Simulation summary

IrZnSr₃O₆ [C2/c]; r2SCAN meta-GGA; electric field gradient V_zz at Zn: -6.59 ×10²¹ V/m²; asymmetry parameter η of the Zn EFG tensor: 0.67; Zn quadrupolar coupling constant C_Q (absolute value): 19.4 MHz; highest Zn NQR frequency: 5.43 MHz